Compound	Space group	Theory	Result
orthorhombic Ga$_2$InCo$_6$Cr$_3$	Immm, No. 71	SevenNet-0 (machine-learned potential)	unit cell volume 294.2 Å³; number of atoms in the cell 24
AgAlS2	Pna21	HSE06 hybrid DFT	unit cell volume 344.0 Å³; number of atoms in the cell 16; volume per atom 21.50 Å³
tetragonal KRbN$_6$	I422, No. 97	DFT-LDA	unit cell volume 251.4 Å³; number of formula units Z 2; volume per atom 15.71 Å³
Ru2SmSi2	#11	r2SCAN meta-GGA	unit cell volume 167.3 Å³; number of atoms in the cell 10
monoclinic Sr$_4$AsSbBr$_2$	P2/m, No. 10	r2SCAN meta-GGA	unit cell volume 281.4 Å³; number of atoms in the cell 8
trigonal MoTaS$_4$	P3m1, No. 156	r2SCAN+rVV10	unit cell volume 113.0 Å³; number of atoms in the cell 6
monoclinic Al$_6$C$_3$Te$_2$S	C2, No. 5	r2SCAN meta-GGA	unit cell volume 421.8 Å³; number of atoms in the cell 24
monoclinic NiCoSi$_4$	C2/m, No. 12	DFT (PBEsol)	unit cell volume (24 atoms) 303.3 Å³
Cs6Mn3Cl14	P3	r2SCANh	unit cell volume (23 atoms) 869.6 Å³
W4S7Se	P3m1	PBE+D3(BJ)	unit cell volume 212.2 Å³; number of formula units Z 1
Rb2PdCl5	I4/mmm	HSEsol	unit cell volume 949.4 Å³; number of formula units Z 4
monoclinic In$_5$BP$_4$Sb$_2$	Pm, No. 6	BEEF-vdW	unit cell volume 321.8 Å³; number of atoms in the cell 12
HfGe2Si3N8	C2	r2SCAN meta-GGA	unit cell volume 305.1 Å³; number of formula units Z 2
FeSi2	P4/mmm	GAM	unit cell volume 35.07 Å³; number of atoms in the cell 3
rhombohedral BeCd$_4$Te$_5$	R3m, No. 160	MACE-MPA-0+D3(BJ) (machine-learned potential)	unit cell volume (hexagonal axes, Z = 3) 968.9 Å³; volume per atom 32.30 Å³
Ga7N3As4	R3m	DFT (PBEsol)	unit cell volume (hexagonal axes) 734.3 Å³; number of formula units Z 3
orthorhombic AlRbGe$_2$O$_6$	Cmcm, No. 63	r2SCAN+rVV10	unit cell volume 564.0 Å³; number of atoms in the cell 40; volume per atom 14.10 Å³
rhombohedral Co$_3$Y$_2$Si	R$\bar{3}$m, No. 166	r2SCAN meta-GGA	unit cell volume (hexagonal axes) 281.2 Å³; number of atoms in the cell 18
trigonal Zn$_3$SeTe$_2$	P3m1, No. 156	Stillinger-Weber (force field)	unit cell volume (6 atoms) 158.9 Å³
tetragonal Ga$_4$Pt$_4$YLa	P4mm, No. 99	PET-MAD-S 1.6 (machine-learned potential)	unit cell volume 189.5 Å³; number of atoms in the cell 10; volume per atom 18.95 Å³
monoclinic Pb$_2$In$_4$Hg$_2$Mn	P2/m, No. 10	r2SCAN meta-GGA	unit cell volume (9 atoms) 238.0 Å³; volume per atom 26.44 Å³
InGa3AlP4Sb	Pm	DFT (PBEsol)	unit cell volume 455.3 Å³; number of formula units Z 2
triclinic Bi$_3$SnIn$_5$Te	P1, No. 1	r2SCAN meta-GGA	unit cell volume (Z = 1) 377.7 Å³; volume per atom 37.77 Å³
tetragonal Cu$_2$MgS$_2$	I4/mmm, No. 139	r2SCAN meta-GGA	unit cell volume 155.1 Å³; number of atoms in the cell 10
tetragonal bismuth niobate (BiNbO$_4$)	I4$_1$/a, No. 88	r2SCAN+rVV10	unit cell volume (24 atoms) 317.3 Å³
Zr2TaRh	P4/mmm	r2SCAN meta-GGA	unit cell volume (Z = 1) 75.78 Å³
titanium nitride (TiN)	-	r2SCAN meta-GGA	unit cell volume 75.84 Å³; number of formula units Z 4; volume per atom 9.480 Å³
rhombohedral NiMgO$_3$	R$\bar{3}$, No. 148	r2SCAN+rVV10	unit cell volume (hexagonal axes) 276.4 Å³; number of atoms in the cell 30
tetragonal Pt$_3$Sc$_2$Sr	P4/mmm, No. 123	r2SCAN meta-GGA	unit cell volume 119.0 Å³; number of formula units Z 1; volume per atom 19.83 Å³
trigonal LaSiNbO$_6$	P$\bar{3}$1c, No. 163	r2SCAN meta-GGA	unit cell volume (Z = 2) 226.8 Å³
rhombohedral AlB$_4$P$_3$As$_2$	R3m, No. 160	PET-MAD-S 1.6 (machine-learned potential)	unit cell volume (hexagonal axes) 420.7 Å³; number of formula units Z 3
KAg2F7	C2	BEEF-vdW	unit cell volume (Z = 2) 371.6 Å³; volume per atom 18.58 Å³